B<sub>7</sub>N<sub>2</sub>P<sub>3</sub>As<sub>2</sub> (space group Imm2) / PET-OMat-S (machine-learned potential) / cell volume V (28 atoms): 296.5 Å³
K2ZrO3 (space group C2/m) / DFT (r2SCAN) / conventional cell volume (Z = 4): 370.8 Å³
rhombohedral perovskite lanthanum aluminum oxide / r2SCAN+rVV10 / volume of the conventional unit cell (hexagonal axes, 30 atoms): 324.6 Å³ / volume per atom: 10.82 Å³
rutile HfO2 (space group P42/mnm) / DFT (PBEsol) / cell volume: 75.28 Å³ / number of atoms in the cell: 6
Li<sub>2</sub>PdIn (space group F-43m) / DFT (PBEsol) / cell volume: 251.4 Å³ / number of atoms in the cell: 16
rhombohedral caesium germanium chloride (space group R3m) / DFT (r2SCAN) / unit cell volume (hexagonal axes): 486.0 Å³ / number of formula units Z: 3
Fe2MnB2 (space group P4/mbm) / DFT (PBEsol) / unit cell volume (Z = 2): 84.00 Å³
Hf<sub>5</sub>Si<sub>3</sub>N (space group I4/mcm) / r2SCAN+rVV10 / cell volume: 608.4 Å³ / number of atoms in the cell: 36
Sr<sub>5</sub>Fe<sub>2</sub>MoO<sub>10</sub> (space group I4/mmm) / PBE+U / cell volume (36 atoms): 538.2 Å³
MgTi<sub>2</sub>Al<sub>3</sub> (space group Cmmm) / DFT (r2SCAN) / cell volume V (Z = 2): 198.2 Å³
Ag2GaAlS4 (space group I-4) / hybrid DFT (HSE06) / unit cell volume: 345.1 Å³ / number of atoms in the cell: 16 / volume per atom: 21.57 Å³
InRh<sub>5</sub>V<sub>6</sub>O<sub>24</sub> (space group C2/m) / DFT (LDA) / conventional cell volume: 848.9 Å³ / number of formula units Z: 2 / volume per atom: 11.79 Å³